Simulation summary

orthorhombic CdCs2Ge3Se8 [P2_12_12_1] | r2SCAN+D3 | ΔEf -0.75 eV/atom
Rb2AuCuTe2 [C2/m] | mBEEF | ΔEf -0.82 eV/atom
rhombohedral CaRuO3 (calcium ruthenium trioxide) [R-3c] | DFT-r2SCAN | ΔEf -2.05 eV/atom
Fr2Pb3O6 [C2/m] | DFT-r2SCAN | ΔEf -1.14 eV/atom
monoclinic CuLiSi4P6 [Cm] | r2SCAN+rVV10 | ΔEf -0.31 eV/atom
tetragonal BeCu2GeS4 [I-4] | r2SCANh | ΔEf -0.66 eV/atom
orthorhombic Mg-Ir-Ga compound Mg2Ir2Ga [Immm] | DFT-r2SCAN | ΔEf -0.49 eV/atom
rhombohedral Cs-K-Ag-Bi compound Cs3K2AgBi2 [R-3m] | r2SCAN+rVV10 | ΔEf -0.50 eV/atom
tetragonal Ti-Cu-Al compound Ti3Cu2Al [P4/mmm] | DFT-r2SCAN | ΔEf -0.20 eV/atom
orthorhombic Ag-Cu compound AgCu2 [Immm] | DFT-HSE06 (remark: doubtful: it includes the strain energy of another functional's geometry) | ΔEf 0.09 eV/atom
LaFe2GeN [Cmcm] | DFT-r2SCAN | ΔEf -0.70 eV/atom
monoclinic potassium copper indium selenide K2CuIn3Se6 [C2/c] | optB88-vdW | ΔEf -0.77 eV/atom
cubic ordered Hf0.75Zr0.25C [Pm-3m] | r2SCAN+rVV10 | ΔEf -1.10 eV/atom
tetragonal Ir-Cu-Zn compound IrCu4Zn5 [P4/mmm] | DFT-r2SCAN | ΔEf -0.14 eV/atom
tetragonal sodium zinc aluminum sulfide Na3Zn2Al3S8 [P-4] | DFT-r2SCAN | ΔEf -1.26 eV/atom
monoclinic potassium protactinium uranium sulfide K2PaU2S6 [C2/m] | r2SCAN+rVV10 | ΔEf -1.80 eV/atom
tetragonal titanium tantalum copper germanide TiTaCu2Ge4 [P4mm] | DFT-r2SCAN | ΔEf -0.27 eV/atom
tetragonal Sc-Zn-Ga compound Sc5Zn4Ga [P4/mmm] | DFT-r2SCAN | ΔEf -0.46 eV/atom
hexagonal AuHf4GeC2 [P-6m2] | DFT-HSE06 | ΔEf -0.84 eV/atom
tetragonal barium niobium sulfide Ba2NbS4 [I4/mmm] | DFT-r2SCAN | ΔEf -1.93 eV/atom
tetragonal lanthanum yttrium tin nitride La2YSnN [P4/mmm] | vdW-DF | ΔEf -1.07 eV/atom
tetragonal In-Ag-Al compound In4AgAl3 [P4/mmm] | DFT-HSE06 | ΔEf 0.12 eV/atom
monoclinic Na2ZnPO5H [P2_1/c] | DFT-r2SCAN | ΔEf -2.08 eV/atom
orthorhombic Sr-Zn compound Sr2Zn3 [Immm] | DFT-PBEsol | ΔEf -0.19 eV/atom